DFT-r2SCAN gives the (201) surface of Li2ZnF4 in Cmmm (remark: perhaps lowered by a distortion) a surface energy γ of 0.3 J m-2.
DFT-r2SCAN predicts that the HgIn2Te2 (100) surface in Ibam (remark: perhaps lowered by a distortion) has a surface energy γ of 0.0 J m-2.
DFT-r2SCAN gives the Ca2B2O5 (100) surface in P2_12_12_1 (terminated by CaO (out of Ca2BO4) over CaBO3 (out of Ca2BO4) and B) a surface energy γ of 0.8 J m-2.
DFT-r2SCAN predicts that the B20 MnGe (201) surface has a surface energy γ of 1.0 J m-2.